Computed values

[r²SCAN with HSE06 band edges] LaV3O9 in P2_1/m, point defect O_i, in the growth regime where the defect forms most readily (remark: further charges may be stable): formation energy ΔEf with the Fermi level at the center of the bandgap = 2.21 eV